Calculated properties

- AlInSb$_2$ (I$\bar{4}$2d, #122): r²SCAN+rVV10 gravimetric heat capacity (T = 300 K) 0.244 kJ/(kg K)
- BiInO3 (Pnma): r2SCAN gravimetric heat capacity (T = 300 K) 0.287 kJ/(kg K)
- monoclinic HfO$_2$ (P2$_1$/c, #14): r2SCAN gravimetric heat capacity (T = 300 K) 0.271 kJ/(kg K)
- Ga$_3$O$_{14}$SbSi$_2$Sr$_3$ (P321, #150): r2SCAN gravimetric heat capacity (T = 300 K) 0.479 kJ/(kg K)
- chalcopyrite As$_2$BeSn: r2SCAN gravimetric heat capacity (T = 300 K) 0.316 kJ/(kg K)